Computed values

[r2SCAN] Gd3Al5O12 in P-3m1, trigonal: D_calc = 5.83 g cm⁻³, energy relative to competing phases = 253 meV per atom, E_coh = 6.47 eV/atom [measured: Gd3Al5O12 (garnet, Ia-3d): density 5.97 g/cm³ (theoretical (X-ray) density)]
[r2SCAN+rVV10] amorphous Al24.8La15.2O60 (remark: a learned potential made the glass): material density = 4.578 g cm⁻³, E = 101.198 GPa, mean cation coordination number = 5.325, mean bond distance = 2.149 Å, formation energy = -3.457 eV/atom
[r2SCAN] Mg2GeS3 in P-3m1, trigonal: D_calc = 3.24 g cm⁻³, energy relative to competing phases = 116 meV per atom, E_coh = 3.82 eV/atom
[r2SCAN] TaMo4N3 in P-6m2, hexagonal: D_calc = 10.75 g cm⁻³, energy relative to competing phases = 33 meV per atom, E_coh = 6.19 eV/atom, DOS(EF) = 0.59 per eV per atom
[r2SCAN] Sr3MgSi8 in R32, rhombohedral: D_calc = 3.17 g cm⁻³, energy relative to competing phases = 88 meV per atom, E_coh = 3.96 eV/atom, DOS(EF) = 0.09 per eV per atom
[r2SCAN+U] iron cordierite Fe2Al4Si5O18: D_calc = 2.72 g cm⁻³, energy relative to competing phases = 6 meV per atom [measured: density 2.77 g/cm³ (sekaninaite, orthorhombic)]
[r2SCAN+rVV10] amorphous Sb6Te69S25 (remark: a learned potential made the glass): material density = 5.155 g cm⁻³, E = 18.202 GPa, mean coordination = 2.253, mean bond distance = 2.692 Å, formation energy = 0.090 eV/atom
[r2SCAN+rVV10] Gd2PdAuSe5 in P-1: D_calc = 8.10 g cm⁻³, energy relative to competing phases = 54 meV per atom, E_coh = 4.63 eV/atom, DOS(EF) = 0.05 per eV per atom
[r2SCAN] HfMoN2 in Pnma: D_calc = 11.59 g cm⁻³, energy relative to competing phases = 15 meV per atom, E_coh = 6.65 eV/atom, DOS(EF) = 0.25 per eV per atom
[r2SCAN+rVV10] ZnSn2SiO5 in P2_1/c, monoclinic: D_calc = 5.25 g cm⁻³, energy relative to competing phases = 48 meV per atom, E_coh = 5.08 eV/atom
[r2SCAN+rVV10] ScGa2CrSe6 in Cm, monoclinic: D_calc = 5.01 g cm⁻³, energy relative to competing phases = 18 meV per atom, E_coh = 4.06 eV/atom
[r2SCAN] In2Ga3O7 in C2/m, monoclinic: D_calc = 6.45 g cm⁻³, energy relative to competing phases = 52 meV per atom, E_coh = 4.66 eV/atom